Computed values

With DFT-HSE06, we obtain for tetragonal MgZn₄Se₂Te₃ in I4̄m2 (uniaxial [001] strain of +1.2%) a V/N of 27 Å3/atom.
With DFT (LDA), we obtain for orthorhombic SrAl₂PtPb in Fmm2 a D(E) averaged from about 0.4 eV below to about 0.4 eV above E_F of 0.338 states/eV per atom.
With MACE-MPA-0 (machine-learned potential), we obtain for trigonal K₂CrO₂ in P3̄m1 a lowest zone-centre optic mode frequency (negative when imaginary) of -81.28 cm-1.
With DFT-r2SCAN, we obtain for monoclinic Cs₃KZn₂Sn₂ in Pm an energy above the convex hull of 9 meV/atom, a cohesive energy of the solid of 1.79 eV atom⁻¹, a volumetric mass density of 3.99 g/cc and a spin-orbit-corrected formation energy per atom of -0.250 eV atom⁻¹.
Calculations on iridium trifluoride (011̄2) on a rhodium trifluoride (011̄2) substrate with r2SCAN+rVV10 yield a work of separation per unit area of 2.56 J/m^2, a shortest nearest-neighbour distance across the interface of 1.99 Å and an interface dipole Δ of -0.160 eV.
With r2SCAN+D3(BJ), we obtain for triclinic HfZrVTe₂Se₄ in P1 an E_f of -1.1 eV atom⁻¹.
With r2SCAN+rVV10, we obtain for rhombohedral KYS₂ in R3̄m (300 K) a 50% quantile of the κ_L-weighted phonon frequency distribution for a 100 nm grain size of 89 cm-1 and a 90% quantile of the κ_L-weighted phonon frequency distribution for a 100 nm grain size of 167 cm-1.
Calculations on orthorhombic Ba₂Ni₂Cu in Immm with DFT-r2SCAN yield a resistivity × MFP, worst axis of 57.3 ×10⁻¹⁶ Ω m².
With DFT-r2SCAN, we obtain for monoclinic Ag₂SiSe₃ in Cc (P = 1.5 GPa) a V/N of 23 Å3/atom.
With r2SCAN+U, we obtain for monoclinic Mn₂Cr(PO₄)₃ in C2/c an energy above the convex hull of 87 meV/atom and a volumetric mass density of 3.53 g/cc.
Calculations on tetragonal Fr₄Na₄Te₃Se in I4mm (uniaxial [110] strain of +2%) with DFT-HSE06 yield a calculated electronic band gap of 2.4 eV.
With DFT-r2SCAN, we obtain for monoclinic Ba₄YNp₃O₁₂ in C2/m a 300 K effective density of valence-band states N_V of 7.1e+20 cm^-3, a splitting between the top valence band and the next same-spin band of 0.00 eV and an energy separation between the spin-up and spin-down valence-band maxima of 0.01 eV.